| Compound | Space group | System | Method | Result |
|---|---|---|---|---|
| orthorhombic Ni3O4 | Cmmm | - | r2SCAN+U | energy above hull (E_hull) 10 meV per atom; density 5.75 g cm⁻³ |
| C21H21ClSn | R3 | - | r2SCAN+rVV10 | calculated minimum direct band gap with spin-orbit coupling 3.78 eV |
| K2SrV4O12 | P4/nbm | - | r2SCAN | m_e* 13.00 m_e |
| KLi2(OH)3 | P21/m | (100) surface, ending in H over O, from the bulk band edges | HSE06 | VBM depth below vacuum 5.7 eV |
| monoclinic BaCoPaO5 | C2/c | - | HSE06 | max abs(m) in Co atomic spheres 2.94 Bohr magnetons; max abs(m) in O atomic spheres 0.18 Bohr magnetons |
| monoclinic TaAsO4 | Pc | - | HSE06 | calculated bandgap 3.9 eV |
| Nb7S9 | R3 | - | r2SCAN+rVV10 | density 5.65 g cm⁻³; energy relative to competing phases 61 meV per atom; atomisation energy per atom 5.93 eV/atom; DOS at the Fermi level 0.26 per eV per atom |
| tetragonal Co2PdGa3 | P4/mmm | - | r2SCAN | Co-site V_zz 0.59 ×10²¹ V/m²; (V_xx − V_yy)/V_zz at the Co site 0.00; magnitude of the Co quadrupole coupling constant 6.02 MHz; Co NQR frequency ν_NQR (highest line) 1.29 MHz; Pd-site V_zz 0.66 ×10²¹ V/m²; (V_xx − V_yy)/V_zz at the Pd site 0.00 |